With PBEsol, we obtain for PtCu3Al6 in No. 6 a unit-cell volume (10 atoms) of 149.4 Å³.